Computed values

Zr8C4S in P-4m2 / PBEsol / heat of formation: -0.79 eV atom⁻¹
Sr3CaGa2 in Immm / r²SCAN / bulk resistivity times mean free path along the axis where the product is largest: 242 ×10⁻¹⁶ Ω m² / spin polarization of the current: 24 %
CdGa2GeO6 in C2/c, (001) surface, 10.5 Å film / PBEsol+D3(BJ) (remark: doubtful: it includes the strain energy of another functional's geometry) / surface energy: 1.38 J/m²
Zr4InC2S in P-6m2 / r²SCAN / shortest Zr–C distance: 2.31 angstrom / shortest Zr–S distance: 2.69 angstrom / shortest Zr–In distance: 3.18 angstrom